## (001) orthorhombic As1 In1 O3 surface [Pnma, orthorhombic]
r²SCAN+rVV10 results
semilocal ionisation potential IP = E_vac − E_V: 6.10 eV
surface semilocal EA: 3.48 eV

## rhombohedral H4 Hf3 N1 [R-3m, rhombohedral]
DFT (PBEsol) results
volume per atom: 9 Å³ per atom